HSE06 predicts that half-Heusler ZrIrAs [F-43m] has a conventional cell volume (Z = 4) of 226.7 Å³ and a volume per atom of 18.89 Å³.
PET-OMat-S (machine-learned potential) gives ZrNiGeSi [Pmn21] a unit cell volume (Z = 2) of 123.3 Å³.
ADP (force field) gives alpha-zirconium [P63/mmc] a unit cell volume of 46.29 Å³, a number of atoms in the cell of 2 and a volume per atom of 23.15 Å³.
PBEsol predicts that ZrSnS4 [I-4] has a unit cell volume (12 atoms) of 334.8 Å³.
r²SCAN gives Ba2AgZn [Amm2] a conventional cell volume of 288.1 Å³ and a number of atoms in the cell of 8.
PBEsol predicts that NaSc2ZrO2N2 [R-3m] has a cell volume (hexagonal axes) of 277.0 Å³, a number of atoms in the cell of 24 and a volume per atom of 11.54 Å³.
r²SCAN gives Ti6TlB11 [Pmmn] a unit cell volume (Z = 4) of 710.6 Å³ and a volume per atom of 9.870 Å³.
SevenNet-0 (machine-learned potential) predicts that Ni2CuIn [P4/mmm] has a cell volume V of 53.32 Å³ and a number of formula units Z of 1.
PBEsol predicts that RbMgTeI [P3m1] has a volume of the conventional unit cell (4 atoms) of 157.5 Å³.
r²SCANh gives Cs4Cd6OS7 [P1] a conventional cell volume of 521.1 Å³ and a number of atoms in the cell of 18.
PET-OMAD-S (machine-learned potential) gives TiNb4Ru5 [P4/mmm] a unit-cell volume of 151.8 Å³ and a number of formula units Z of 1.
PBEsol predicts that AgCuAl2 [P-3m1] has a conventional cell volume (4 atoms) of 66.38 Å³.
HSE06 gives ZnSe (zinc selenide) [R3m] a volume of the unit cell (hexagonal axes, Z = 9) of 417.1 Å³ and a volume per atom of 23.17 Å³.
HISS predicts that In5N3P2 [R-3m] has a unit-cell volume (hexagonal axes) of 454.6 Å³ and a number of formula units Z of 3.
revPBE+D3 gives orthorhombic silver sulfate [Fddd] a unit cell volume (56 atoms) of 782.9 Å³ and a volume per atom of 13.98 Å³.
r²SCAN gives In2O3 [Pnma] a unit cell volume of 237.2 Å³, a number of atoms in the cell of 20 and a volume per atom of 11.86 Å³.
rMS-RPBEl predicts that Mn3Pd [Pm-3m] (remark: doubtful) has a volume of the conventional unit cell of 47.58 Å³, a number of formula units Z of 1 and a volume per atom of 11.90 Å³.
r²SCAN+rVV10 gives YZn2Al2 [Fmmm] a unit cell volume (Z = 4) of 359.7 Å³.
PET-OMAD-S (machine-learned potential) predicts that In3P2Sb [I-4m2] has a cell volume of 338.6 Å³ and a number of atoms in the cell of 12.
r²SCAN+D4+SOC gives Be3Cd3SeTe5 [P3m1] a volume of the unit cell of 328.5 Å³ and a number of formula units Z of 1.
r²SCAN+rVV10 predicts that Tl2PaZr2Se6 [C2/m] has a unit cell volume (Z = 2) of 624.4 Å³.
PBE+D3(BJ) predicts that ZrTe2 (zirconium ditelluride) [P-3m1] has a unit cell volume of 84.35 Å³ and a number of atoms in the cell of 3.
r²SCAN+rVV10 predicts that anti-Ruddlesden-Popper Sr4Sb2O [I4/mmm] has a cell volume of 422.9 Å³ and a number of atoms in the cell of 14.
r²SCAN gives TiNiPt6 [P4/mmm] a unit-cell volume (8 atoms) of 117.5 Å³.
r²SCAN predicts that Cu2CoO3 [Pmmn] has a cell volume V (12 atoms) of 122.1 Å³.
SevenNet-0 (machine-learned potential) predicts that CsKS2 [Imm2] has a volume of the conventional unit cell of 323.9 Å³ and a number of atoms in the cell of 8.
optPBE-vdW predicts that TeCl [C2/m] has a unit cell volume of 500.5 Å³ and a number of formula units Z of 8.
HSE06 predicts that Hg4Ag3 [I4/mmm] has a unit-cell volume of 288.1 Å³ and a number of formula units Z of 2.
r²SCAN gives Hg4MgS4Te [Imm2] a unit cell volume of 540.2 Å³ and a number of formula units Z of 2.
PET-OMAD-S+D3(BJ) (machine-learned potential) gives Au4ZrS4 [I-42m] a volume of the unit cell of 375.2 Å³ and a number of atoms in the cell of 18.
PBEsol gives MgHg3Se3Te [Pmm2] a unit-cell volume of 235.9 Å³ and a number of formula units Z of 1.
r²SCAN predicts that Zr9Mo4O3 [P63/mmc] has a unit cell volume of 550.7 Å³ and a number of formula units Z of 2.